Computed values

We ran r2SCAN+D3(BJ) on C$_{16}$H$_6$N$_4$O$_4$ in P2$_1$ (pressure: 1.5 GPa) and found that its maximum first-shell O–neighbour separation r$_{max}$ is 1.228 angstrom and its volume change is -7.536 %.
When scandium niobium oxide (ScNbO$_4$) in Cmmm is calculated with DFT-PBEsol, the maximum first-shell O–neighbour separation r$_{max}$ is 2.139 angstrom.
We ran HSE06+D3 on C$_6$H$_4$F$_8$N$_2$O$_6$ in P$\bar{1}$ (uniaxially strained by -1.5% along [100]) and found that its maximum first-shell O–neighbour separation r$_{max}$ is 1.424 angstrom.